Formula	Space group	Theory	Result
GaBiTe2	P-1	GGA-PBEsol	unit cell volume 236.1 Å³; number of formula units Z 2
AgBaGdTe3	Cmcm	GGA-PBE	unit cell volume 799.4 Å³; number of atoms in the cell 24
HfRhPt	Imm2	PET-OMAD-S (machine-learned potential)	unit cell volume 97.06 Å³; number of atoms in the cell 6
TlAuI2	C2/m	GGA-PBEsol	unit cell volume 311.9 Å³; number of atoms in the cell 8; volume per atom 38.99 Å³
CaRh2Ge2	I4/mmm	GGA-PBEsol	unit cell volume 175.6 Å³; number of formula units Z 2
anatase titanium(IV) oxide	-	HSE	unit cell volume 135.6 Å³; number of atoms in the cell 12
Cu3(SeO3)2F2	C2/m	r2SCAN+rVV10	unit cell volume 337.5 Å³; number of atoms in the cell 26
HfRuIr6	P4/mmm	HISS	unit cell volume (8 atoms) 115.2 Å³
SrIn2I4	C2/m	r2SCAN+rVV10	unit cell volume (14 atoms) 584.6 Å³
CeTe3 (cerium tritelluride)	Cmcm	r²SCAN	unit cell volume (16 atoms) 520.2 Å³; volume per atom 32.51 Å³
CdHgSeTe	R3m	GGA-PBEsol	unit cell volume (hexagonal axes) 378.4 Å³; number of formula units Z 3; volume per atom 31.53 Å³
LiWO3	Pm-3m	GGA-PBE	unit cell volume (Z = 1) 59.27 Å³
Hf2ZrSnO8	I-42m	SevenNet-0+D3(BJ) (machine-learned potential)	unit cell volume (Z = 2) 273.7 Å³
MgCdCu4Si2Se8	Pm	CHGNet 0.3.0 (machine-learned potential)	unit cell volume 366.0 Å³; number of formula units Z 1; volume per atom 22.88 Å³
K2Pd2Ge	R-3m	r2SCAN+rVV10	unit cell volume (hexagonal axes) 493.8 Å³; number of formula units Z 3; volume per atom 32.92 Å³
LaAg4Al2	I4/mmm	MACE-MPA-0 (machine-learned potential)	unit cell volume (14 atoms) 275.6 Å³
In4GaSb5	R-3m	r²SCAN	unit cell volume (hexagonal axes) 819.2 Å³; number of formula units Z 3
Ti3Ir	Fm-3m	PET-OMAD-S (machine-learned potential)	unit cell volume (16 atoms) 240.0 Å³
ScNbGe4	F222	PET-OMAD-S (machine-learned potential)	unit cell volume 399.1 Å³; number of atoms in the cell 24; volume per atom 16.63 Å³
In2SnPb	I-42d	GGA-PBEsol	unit cell volume 442.7 Å³; number of formula units Z 4
Ga4P2AsSb	R3m	GGA-PBEsol	unit cell volume (hexagonal axes) 546.1 Å³; number of formula units Z 3; volume per atom 22.75 Å³
Hf3TaO	Pm-3m	WC	unit cell volume 85.80 Å³; number of atoms in the cell 5; volume per atom 17.16 Å³
Sr2TeO5	I-4	r²SCAN	unit cell volume (Z = 8) 1041 Å³
niobium tin carbide MAX phase	-	PET-MAD-S 1.6 (machine-learned potential)	unit cell volume (8 atoms) 127.8 Å³